Calculated properties

| crystal | space group | functional | bulk modulus [GPa] |
|---|---|---|---|
| NiTaTe₅ | Cmcm, #63 | r2SCAN+rVV10 | 37 |
| Mg₉Cu₂S₁₀ | P3̄m1, #164 | PBEsol | 81 |
| InAg₂Ca₂ | C2/c, #15 | r²SCAN | 48 |
| CoZr₂As₄ | P4̄m2, #115 | HSE06 | 133 |